First-principles data

optB86b-vdW gives B2 NiGa (space group Pm-3m) a unit-cell volume of 24.34 Å³ and a number of formula units Z of 1. r2SCAN+rVV10 gives V3(P2S6)2 (space group C2, no. 5) a unit cell volume of 766.1 Å³, a number of atoms in the cell of 38 and a volume per atom of 20.16 Å³. optB88-vdW gives SrAg5 (space group P6/mmm) a unit cell volume of 131.3 Å³ and a number of formula units Z of 1. DFT-HSE06 gives NaBiS2 (space group R3m, no. 160) a unit cell volume (hexagonal axes) of 292.7 Å³ and a number of atoms in the cell of 12. r2SCAN+U+rVV10 gives FeCl3 (space group Im-3, no. 204) a unit cell volume of 729.6 Å³ and a number of atoms in the cell of 32. r2SCAN+rVV10 gives Sr4SiI4 (space group C2/m, no. 12) a unit cell volume (Z = 2) of 722.2 Å³ and a volume per atom of 40.12 Å³. PET-OMAD-S (machine-learned potential) predicts that Zr2VB4 (space group Immm, no. 71) has a unit cell volume (14 atoms) of 151.0 Å³. DFT-r2SCAN gives La8Mg2N9 (space group R-3m, no. 166) a unit cell volume (hexagonal axes) of 1000 Å³ and a number of atoms in the cell of 57. PET-OMat-S (machine-learned potential) gives VPt7 (space group Fm-3m) a unit-cell volume (32 atoms) of 491.4 Å³. r2SCANh gives ordered Zr0.75Ti0.25SnO3 (space group Pm, no. 6) a unit-cell volume of 281.6 Å³ and a number of atoms in the cell of 20. r2SCAN+rVV10 gives Ca4Cd2As2Te3 (space group P-3m1) a unit-cell volume of 309.6 Å³, a number of atoms in the cell of 11 and a volume per atom of 28.15 Å³. r2SCAN+rVV10 predicts that NbCuSiSb (space group Pmmn) has a cell volume V (16 atoms) of 274.1 Å³ and a volume per atom of 17.13 Å³. MACE-MPA-0 (machine-learned potential) gives Pb3SnTe4 (space group R-3m, no. 166) a unit-cell volume (hexagonal axes) of 834.4 Å³, a number of formula units Z of 3 and a volume per atom of 34.77 Å³. PET-MAD-S 1.6+D3(BJ) (machine-learned potential) gives Mg2AgSb (space group Fm-3m, no. 225) a conventional cell volume of 326.6 Å³ and a number of atoms in the cell of 16. DFT-PBEsol gives HfTa2WO10 (space group P4mm, no. 99) a cell volume (Z = 1) of 200.6 Å³. DFT-r2SCAN gives Na2Zn (space group I4/mcm) (remark: doubtful: it relaxed to a cell whose proportions differ from the given one's by over 8%) a volume of the conventional unit cell of 313.7 Å³, a number of atoms in the cell of 12 and a volume per atom of 26.14 Å³. DFT-HSE06 predicts that HfIr2Zn (space group Fm-3m) has a unit cell volume of 246.4 Å³, a number of formula units Z of 4 and a volume per atom of 15.40 Å³. DFT-PBEsol predicts that BaSn2 (space group P-3m1, no. 164) has a cell volume V of 103.1 Å³ and a number of formula units Z of 1. PET-OMat-S (machine-learned potential) predicts that CuCo2 (space group C2/m, no. 12) has a unit-cell volume of 134.0 Å³ and a number of atoms in the cell of 12. r2SCAN+rVV10 predicts that ZrPtSe3Te (space group P3m1, no. 156) has a volume of the unit cell (6 atoms) of 149.4 Å³ and a volume per atom of 24.91 Å³. DFT-r2SCAN gives 3C-SiC a unit-cell volume of 83.08 Å³, a number of formula units Z of 4 and a volume per atom of 10.39 Å³. GFN1-xTB (tight binding) gives WMoS4 (space group R3m) (remark: doubtful: it relaxed to a cell whose proportions differ from the given one's by over 8%) a volume of the conventional unit cell (hexagonal axes) of 308.7 Å³, a number of formula units Z of 3 and a volume per atom of 17.15 Å³. DFT-HSE06 gives ordered HgSe0.25S0.75 (space group P-43m, no. 215) a volume of the unit cell of 214.6 Å³, a number of atoms in the cell of 8 and a volume per atom of 26.83 Å³. DFT-r2SCAN predicts that Zr3Sn2B4 (space group P-3m1, no. 164) has a unit cell volume (9 atoms) of 131.0 Å³. DFT (LDA) gives rutile SnO2 (space group P42/mnm) a volume of the conventional unit cell of 73.12 Å³ and a number of formula units Z of 2. rev-vdW-DF2 gives ScPt2Cu (space group I4/mmm, no. 139) a unit-cell volume (Z = 2) of 122.5 Å³. DFT (LDA) gives Mn3Si (space group Pm-3m, no. 221) a volume of the conventional unit cell of 43.05 Å³ and a number of atoms in the cell of 4. DFT-PBEsol gives Pt2NiAgGa4 (space group Pm, no. 6) a unit cell volume of 121.2 Å³ and a number of atoms in the cell of 8. DFT-r2SCAN gives Y2Si3O3N4 (space group P-42_1m, no. 113) a cell volume (Z = 2) of 282.5 Å³. DFT-r2SCAN predicts that SrPdF6 (space group R-3, no. 148) has a cell volume V (hexagonal axes) of 360.7 Å³ and a number of atoms in the cell of 24. rSCAN gives zinc-blende BP (space group F-43m, no. 216) a unit cell volume of 93.09 Å³ and a number of atoms in the cell of 8. DFT-r2SCAN predicts that Ra3Cr2Se6 (space group R-3c, no. 167) has a volume of the conventional unit cell (hexagonal axes, 66 atoms) of 1885 Å³ and a volume per atom of 28.56 Å³.